Calculated properties

RhRb3F6 (P-3m1)
functional: r²SCAN
cell volume V (10 atoms): 221.1 Å³

Ni2Co2FeMn3 (C222)
functional: PET-OMat-S (machine-learned potential)
cell volume V (16 atoms): 177.4 Å³

In3PtZr4 (P4/mmm)
functional: HSE
cell volume V: 167.3 Å³
number of formula units Z: 1

PtCu3 (Pmm2)
functional: MS-PBEl
cell volume V: 49.82 Å³
number of formula units Z: 1